Simulation summary

Task: estimate the HSE06 result for C6H10N8O8Zn3 (P21/c).
Answer: calculated band gap 6.21 eV

Q: What does HSE06 give for CeThO4 (P-3m1)?
A: The calculated band gap is 2.69 eV.

Q: What does HSE06 give for AgCu2Al2In2 (Amm2)?
A: The calculated band gap is 0.00 eV.

Task: estimate the HSE06 result for NaLiSiB3 (P-3m1).
Answer: calculated band gap 2.01 eV

Task: estimate the HSE06 result for NaCl-type lanthanum phosphide.
Answer: calculated band gap 0.13 eV

Task: estimate the HSE06 result for Li2PdF4 (P2_1/c).
Answer: calculated band gap 2.96 eV

Task: estimate the BEEF-vdW result for the (110) surface of Sc5PdGa4 (P4/mmm) (9.4 Å film).
Answer: calculated band gap 0.00 eV

Task: estimate the r²SCAN result for LuMoO3 (P2_1/c).
Answer: calculated band gap 1.07 eV

In the lab, unstrained NiCl2 (phase not stated) shows a band gap of 4.7 eV (charge-transfer gap).
Task: estimate the optPBE-vdW result for nickel dichloride (NiCl2) (P2_1/c) (at the lattice parameters of PdCl2) (remark: doubtful: the gap is so narrow that the bands may be crossed or inverted).
Answer: calculated band gap 0.02 eV

Q: What does HSE06 give for Pb3Zn3PoO6(PO4)2 (P321)?
A: The calculated band gap is 3.51 eV.

Task: estimate the r²SCAN+rVV10 result for ScGaTe2Se (Pnma).
Answer: calculated band gap 1.05 eV

Task: estimate the QSGW with the vertex result for magnesium plumbide (Mg2Pb) (Fm-3m) (r²SCAN-relaxed geometry).
Answer: calculated band gap 0.10 eV

Q: What does r²SCAN give for Y4NiAu3 (Pmm2)?
A: The calculated band gap is 0.00 eV.

Q: What does r²SCANh give for K2Fe2AlGaH12 (C2) (+3% biaxial strain in the (001) plane)?
A: The calculated band gap is 2.83 eV.

Task: estimate the r²SCAN+D3(BJ) result for InGaAl4As4P2 (Cm).
Answer: calculated band gap 1.55 eV

Q: What does HSE06 give for Hf3VO8 (P-4m2)?
A: The calculated band gap is 1.39 eV.